Simulation summary

When Cd₂HgZn₃S₆ (space group P3m1) is calculated with DFT-PBEsol (remark: doubtful), the mean clamped-ion dielectric constant is 6.913 and the long-wavelength index of refraction (isotropic average) is 2.629.

We ran DFT (LDA) on Li₂InI₃ (space group P4̄m2) (external pressure of 4 GPa) and found that its mean clamped-ion dielectric constant is 5.540, its long-wavelength index of refraction (isotropic average) is 2.354 and its birefringence Δn (ne − no) is -0.167.

When Fr2Li3I4Br (space group C2/m) is calculated with DFT-PBEsol, the mean clamped-ion dielectric constant is 3.449 and the long-wavelength index of refraction (isotropic average) is 1.857.

We ran DFT-r2SCAN on Ca₄NPSe (space group Cmcm) and found that its mean clamped-ion dielectric constant is 6.370 and its long-wavelength index of refraction (isotropic average) is 2.524.

When ScPS₂Se₂ (space group C2) is calculated with r2SCAN+D3(BJ) (remark: doubtful), the mean clamped-ion dielectric constant is 6.723 and the long-wavelength index of refraction (isotropic average) is 2.593.